{"formula": "Y3ScAl4(101) surface", "sg": "#123", "case": "terminated by Al over Al", "xc": "r²SCAN", "vacuum work function [eV]": 3.94}
{"formula": "Sr2AgCuO4", "sg": "#123", "xc": "r²SCAN + SOC", "remark": "The undoped crystal's own electrons and holes change the coefficient by 10 μV/K or more up to 10²¹ per cm³ at 300 K, up to 10²¹ at 600 K and up to 10²¹ at 900 K, and the second set's often at heavier doping and lower temperature too. Those values hang on the overlap, and on giving electrons and holes the same relaxation time. r2SCAN can close a real gap. HSE06 gives these bands no gap", "thermoelectric power of the undoped crystal at 300 K [uV/K]": 7, "thermoelectric power of the undoped crystal at 600 K [uV/K]": 13, "thermoelectric power of the undoped crystal at 900 K [uV/K]": 18}
{"formula": "a-Ta0.53Zr0.26Ti0.16Ge0.05O2.265", "xc": "r²SCAN", "remark": "a learned potential made the glass", "static dielectric constant": 19.617}
{"formula": "a-Zn0.65Sn0.22Al0.13O1.285", "xc": "r²SCAN", "remark": "a learned potential made the glass", "static dielectric constant": 13.487}
{"formula": "alpha-cadmium(II) sulfate", "xc": "r²SCANh", "calculated smallest direct band-gap energy Eg,dir [eV]": 5.34}
{"formula": "PtCu", "sg": "#187", "xc": "r²SCAN", "density of states at the Fermi level with spin-orbit coupling [per eV per atom]": 0.41, "spin-orbit-corrected cohesive energy E_coh [eV/atom]": 4.67}
{"formula": "amorphous MgAl2O4", "case": "Si on Al's site, mean over sites", "xc": "r²SCAN", "remark": "the same calculation in HSE06 failed its lab check; a learned potential made the glass", "(0/1+) donor level above the valence band [eV]": 4.11, "(1−/0) acceptor level above the valence band [eV]": 3.41, "(1−/1+) transition level above the valence band [eV]": 3.76}
{"formula": "HgNi2Br6", "sg": "#162", "xc": "r²SCAN+U+rVV10", "energy above the convex hull [meV atom⁻¹]": 26, "mass per unit volume [g/cm^3]": 5.70, "energy of formation including the spin-orbit interaction [eV/atom]": -0.593}
{"formula": "Cs2MgCd2Se4", "sg": "#12", "xc": "r²SCAN+rVV10", "Vzz(Cs) [×10²¹ V/m²]": -5.34, "electric field gradient asymmetry η at the cesium nucleus": 0.74, "absolute value of eQV_zz/h at the cesium nucleus [MHz]": 0.442, "highest NQR transition frequency for Cs [MHz]": 0.089, "Vzz(Mg) [×10²¹ V/m²]": 2.68, "electric field gradient asymmetry η at the magnesium nucleus": 0.18}
{"formula": "Li3CeBi2", "sg": "#164", "xc": "r²SCAN", "electron occupation of the 5d subshell per cerium atom": 1.9, "electron occupation of the 4f subshell per cerium atom": 1.2, "cerium 4f band centre (filled states only, valence band top at zero) [eV]": -0.21, "electron occupation of the 6s subshell per bismuth atom": 1.7, "bismuth 6s band centre (filled states only, valence band top at zero) [eV]": -10.38, "electron occupation of the 6p subshell per bismuth atom": 4.3}
{"formula": "BaSn2S3", "sg": "P21/m", "xc": "r²SCAN + SOC", "σ/τ (undoped, 900 K) [×10¹⁸ per Ω m s]": 0.00045}
{"formula": "MgH4C4O6", "sg": "#15", "case": "holes", "xc": "r²SCAN + SOC", "remark": "The holes are so heavy that they may hop rather than move in bands, which the calculation assumes", "S (300 K, doping 1e+18 cm⁻³) [uV/K]": 741, "S (300 K, doping 1e+19 cm⁻³) [uV/K]": 543, "S (300 K, doping 1e+20 cm⁻³) [uV/K]": 344, "S (300 K, doping 1e+21 cm⁻³) [uV/K]": 143}
{"formula": "HfTaMo6", "sg": "Amm2", "xc": "r²SCAN", "G-modulus [GPa]": 93.1, "E-modulus [GPa]": 247, "transverse contraction ratio": 0.33, "mass per unit volume [g/cm^3]": 11.8, "modulus of hydrostatic compression [GPa]": 238, "universal anisotropy": 0.39}
{"formula": "InGaP2 (110)/titanium interface", "xc": "r²SCAN", "interface energy per unit area [J/m2]": -1.83}
{"formula": "ScZrAu2Ga2", "sg": "#187", "xc": "r²SCAN", "unscreened Drude plasma energy [eV]": 3.13, "minimum unscreened plasma energy over polarizations [eV]": 2.92, "lowest volume plasmon energy Ep [eV]": 13.24, "solar absorptance at zero transmittance [%]": 48, "daylight transmittance of a 10 nm film [%]": 22, "width of the energy range where the principal components of Re ε differ in sign [eV]": 0.00}
{"formula": "Ni2VTe3", "sg": "P21/m", "xc": "r²SCAN+rVV10", "elastic constant C46 [GPa]": 11.5}